Computed values

We ran PET-OMAD-S (machine-learned potential) on Ba2AuSb (Fm-3m) and found that its conventional cell volume (16 atoms) is 537.3 Å³.

When Be₂Zn₂₃S₂₄ (P1, triclinic) is calculated with r²SCAN, the unit cell volume is 935.4 Å³ and the number of atoms in the cell is 49.

When ordered K₀.₅Rb₁.₅Al₂As₂O (P1, triclinic) is calculated with r²SCAN, the unit-cell volume is 333.6 Å³, the number of atoms in the cell is 14 and the volume per atom is 23.83 Å³.

When Bi₂NiLa (P4/nmm, tetragonal) is calculated with rev-vdW-DF2, the cell volume V is 207.3 Å³ and the number of atoms in the cell is 8.

We ran r²SCAN on Os₂CrNiO₈ (Cmmm, orthorhombic) and found that its unit cell volume is 246.0 Å³, its number of formula units Z is 2 and its volume per atom is 10.25 Å³.

We ran PBE on calcite-type GaBO₃ and found that its unit-cell volume (hexagonal axes) is 267.6 Å³ and its number of atoms in the cell is 30.

We ran r²SCAN on Ga₃In₂P₃TeSe₂ (Pmm2, orthorhombic) and found that its unit cell volume is 278.4 Å³ and its number of atoms in the cell is 11.

When Li2BaCaBi2 (C2/m) is calculated with PET-OMat-S (machine-learned potential), the volume of the conventional unit cell is 358.5 Å³ and the number of atoms in the cell is 12.

We ran PBE on MoTi (Cmmm, orthorhombic) and found that its unit cell volume (4 atoms) is 63.89 Å³.

When Al₃Cu₃MoNb (Pmm2, orthorhombic) is calculated with r²SCAN, the unit cell volume (Z = 1) is 113.7 Å³.

When MgZrIrAl (F-43m) is calculated with WC, the unit-cell volume is 262.4 Å³ and the number of atoms in the cell is 16.

We ran PW91 on V₆SbN₂ (P312, trigonal) and found that its unit cell volume (Z = 1) is 122.1 Å³.

We ran r²SCAN on Y2Rh3Si5 (Ibam) and found that its cell volume V (40 atoms) is 652.4 Å³.

We ran r2SCAN+rVV10 on BaTe (Pm-3m) and found that its unit cell volume (2 atoms) is 74.66 Å³ and its volume per atom is 37.33 Å³.

When SnTe₂ (P3̄m1, trigonal) is calculated with r2SCAN+rVV10, the volume of the conventional unit cell is 92.21 Å³ and the number of formula units Z is 1.

When MgAg₂GeS₄ (I4̄, tetragonal) is calculated with HSE06, the volume of the unit cell is 361.1 Å³ and the number of formula units Z is 2.

When SnF₄ (P4/mbm, tetragonal) is calculated with r2SCAN+rVV10, the volume of the conventional unit cell is 208.9 Å³ and the number of atoms in the cell is 10.

When Sc₃Se₅ (C2, monoclinic) is calculated with r2SCAN+rVV10, the cell volume (128 atoms) is 3053 Å³.

When Li₄CTe₆O (P6̄2m, hexagonal) is calculated with MACE-MPA-0 (machine-learned potential), the cell volume V is 283.2 Å³ and the number of formula units Z is 1.

When MgCa₃F₈ (Pm3̄m, cubic) is calculated with MACE-MPA-0 (machine-learned potential), the unit cell volume is 158.4 Å³ and the number of formula units Z is 1.

We ran PET-OMat (a learned potential that was trained on PBE), at its own relaxed structure and not DFT's on hexagonal WC (P6̄m2, hexagonal) and found that its volume of the unit cell (Z = 1) is 21.16 Å³ and its volume per atom is 10.58 Å³.

When Ag3Pd (Pm-3m) is calculated with MACE-MPA-0 (machine-learned potential), the unit cell volume is 68.96 Å³ and the number of formula units Z is 1.

When Hf₄C₃O (R3̄m, rhombohedral) is calculated with PBEsol, the cell volume (hexagonal axes, 24 atoms) is 291.7 Å³.

We ran PET-OMat-S (machine-learned potential) on Al₃GaSb₄ (R3m, rhombohedral) and found that its volume of the unit cell (hexagonal axes) is 724.2 Å³ and its number of formula units Z is 3.

We ran r²SCAN on RhSi (P2₁/c, monoclinic) and found that its unit cell volume (8 atoms) is 105.6 Å³.

We ran MACE-MPA-0 (machine-learned potential) on V₄NiCoSe₈ (P1̄, triclinic) and found that its unit-cell volume is 245.1 Å³, its number of atoms in the cell is 14 and its volume per atom is 17.51 Å³.

We ran HSE06 on AlIn₂YN₄ (Pmm2, orthorhombic) and found that its cell volume V is 116.4 Å³ and its number of atoms in the cell is 8.

When WTl₃O₃F₃ (R3, rhombohedral) is calculated with r²SCAN (remark: doubtful: it relaxed to a cell whose proportions differ from the given one's by over 8%), the cell volume V (hexagonal axes, Z = 3) is 552.9 Å³.

When double perovskite InNaCs₂F₆ is calculated with PBEsol, the cell volume V (40 atoms) is 697.7 Å³.

We ran PBE on zincblende BP and found that its unit cell volume is 94.15 Å³ and its number of atoms in the cell is 8.

We ran LDA on NiPt₄Fe₅ (Pmmm, orthorhombic) and found that its unit-cell volume (10 atoms) is 125.5 Å³.

We ran r²SCAN on Sn₄AgPd₃Ca₂ (P4̄m2, tetragonal) and found that its cell volume is 227.2 Å³ and its number of formula units Z is 1.